First-principles data

With r2SCAN, we obtain for trigonal WZr₂C₂P in P3m1 a total magnetic moment of 0.00 μB per formula unit. Calculations on trigonal ZrP₂O₆F₂ in P-3m1 with r2SCAN+rVV10 yield a total magnetic moment of 0.00 μB per formula unit. Calculations on Zr6FeZn5 in Immm with GAM yield a total magnetic moment of 0.62 μB per formula unit. With r2SCAN, we obtain for hexagonal GaInPd₂ in P6₃/mmc a total magnetic moment of 0.00 μB per formula unit. Calculations on cubic IrEuKH₆ in F-43m with r2SCAN yield a total magnetic moment of 7.00 μB per formula unit. Calculations on Sc3ZrS4 in Pm-3m with PBE yield a total magnetic moment of 0.00 μB per formula unit. Calculations on hexagonal CrB₂ in P-6m2 with PBE yield a total magnetic moment of 0.00 μB per formula unit. Calculations on Mg3PN in Pnma with r2SCAN yield a total magnetic moment of 0.00 μB per formula unit.